Calculated properties

* triclinic Cu₂O₂₄P₆SnV₃ in P1, no. 1: r2SCAN+U total spin moment 3.00 μB per formula unit
* tetragonal Cd₃P₂: r2SCAN+rVV10 total spin moment 0.00 μB per formula unit
* trigonal AsCoO₆Sr in P312, no. 149: HSE (remark: other calculations of this phase find no net moment) total spin moment 2.00 μB per formula unit
* ScPtP in F-43m: r2SCAN+rVV10 total spin moment 0.00 μB per formula unit